{"formula": "monoclinic Zn2Si2As3P", "sg": "C2, monoclinic", "case": "Eu substituting for Zn", "xc": "r2SCAN with HSE06 band edges", "(+/0) donor level above the valence band [eV]": 0.47, "donor ionization energy (+/0) [eV]": 1.32}